Q: What does r2SCAN+rVV10 give for C14H12N2O10Zn in P21/c?
A: The energy above hull is 174 meV/atom, the cohesive energy is 5.12 eV/atom and the density is 2.01 g/cm³.

Q: What does M05 give for CdAlPSe in R3m?
A: The computed band gap is 3.33 eV.

Task: estimate the r2SCAN result for Ba6Ru2NH12F in P4/mnc.
Answer: net magnetic moment 0.00 μB/atom

Task: estimate the r2SCAN result for the 193Ir Mössbauer spectrum of Ir2CoSi in Cmcm.
Answer: isomer shift against Ir metal (Ir) -0.42 mm/s

Q: What does HSE06 with spin–orbit coupling give for Ca3SnF2 in Cmcm?
A: The undoped conductivity over relaxation time (a, 900 K) is 0.0022 ×10¹⁸ per Ω m s, the undoped conductivity over relaxation time (b, 900 K) is 0.00024 ×10¹⁸ per Ω m s and the undoped conductivity over relaxation time (c, 900 K) is 0.0055 ×10¹⁸ per Ω m s.

Task: estimate the r2SCAN result for Ag3F5 in C2/m.
Answer: elastic constant (C46) -3.4 GPa

Task: estimate the r2SCAN result for Ni7As in Fm-3m.
Answer: colour CIELAB (L*) 84, colour CIELAB (a*) 0.00, colour CIELAB (b*) 1 and colour CIELAB (C*) 1

Task: estimate the HSE06 result for CrRhO4 in I41md.
Answer: computed gap of one spin 3.41 eV

Q: What does r2SCAN+rVV10 shifted to the HSE06 gap give for Rb2Te2 in Pbam?
A: The refractive index at long wavelengths is 2.38, the electronic permittivity is 5.66, the refractive index at 589 nm is 3.03, the birefringence at long wavelengths is 0.659, the birefringence at 589 nm is 1.577 and the onset of direct absorption at 1 per μm is 2.23 eV.

Q: What does r2SCAN give for Li2WF6 in P-31m (ordering with P-31m symmetry, 67% of pairs unlike)?
A: The lattice constant a is 4.874 Å, the lattice constant c is 4.590 Å, the density is 5.482 g/cm³ and the mean distance to the nearest neighbour is 1.983 Å.

Q: What does r2SCAN+rVV10 give for Rh2VTe6 in C2/m?
A: The mean Bader charge (Rh) is -0.21 e, the mean Bader charge (V) is 1.14 e and the mean Bader charge (Te) is -0.12 e.

Task: estimate the r2SCAN+U result for Ti2O3 in Cm.
Answer: net magnetic moment 0.00 μB/atom

Q: What does r2SCAN+rVV10 give for Nb2RhTe6 in C2/m?
A: The exfoliation energy is 31.1 meV/Å², the exfoliation energy is 128 meV/atom, the exfoliation energy from a better stacking is 31.4 meV/Å², the layer states at Fermi level is 0.63 per eV per atom and the layer work function is 5.22 eV.

Task: estimate the r2SCAN+rVV10 shifted to the HSE06 gap result for Cd2PoSe in P-4m2.
Answer: computed onset above band gap 0.04 eV, onset of direct absorption at 10 per μm 2.28 eV, direct absorption at 589 nm 8.7 per μm and efficiency of an ideal solar cell 0.5 μm thick by direct absorption 15.1 %

Task: estimate the r2SCAN+DMFT at 600 K with a fixed double counting result for Ac3Fe2Ge6 in P-4m2 (double counting: fixed, bands: r2scan, kelvin: 600).
Answer: magnetic ions' share of the states at the poorer edge of the gap by DMFT, taken as 0 if there is no gap or a wide band sets it 0.00 %

Task: estimate the HSE06 result for YTi2TaO8 in I-4m2 (remark: doubtful: it includes the strain energy of another functional's geometry).
Answer: formation energy -3.19 eV/atom

Q: What does r2SCAN shifted to the HSE06 gap give for Ba2CrPaS6 in P21/c?
A: The refractive index at 589 nm (at 23° from c) is 3.12, the refractive index at 589 nm (along b) is 3.12 and the refractive index at 589 nm (at 12° from a) is 3.16.

Q: What does PBEsol give for Ca2C in Fm-3m?
A: The lowest optical phonon at the zone centre (negative if imaginary) is 224.6 cm⁻¹.

Task: estimate the r2SCAN with HSE06 band edges result for Sn on Bi's site in BiSc(BO3)2 in R-3 (in the growth that favours it most).
Answer: formation energy with Fermi level in mid gap 1.30 eV

Q: What does PBEsol give for Sc5In3 in P4/mmm?
A: The formation energy is -0.39 eV/atom.

Task: estimate the HSE06 result for a neutral Sb vacancy (5-fold site) in a sheet of BiSb2GaSe6 (20-atom cell) (remark: doubtful).
Answer: electron affinity 5.20 eV

Q: What does r2SCAN give for Ca2RhIr3 in R-3m?
A: The formation energy is -0.51 eV/atom.

Q: What does r2SCAN with spin–orbit coupling give for electrons in Cd2GeSiP4 in I-4?
A: The highest power factor over relaxation time (300 K) is 14 ×10¹⁰ W/(m K² s), the highest power factor over relaxation time (600 K) is 38 ×10¹⁰ W/(m K² s) and the highest power factor over relaxation time (900 K) is 60 ×10¹⁰ W/(m K² s).

Q: What does r2SCAN give for Ti3TaSn2 in P-3m1?
A: The bulk modulus is 128 GPa.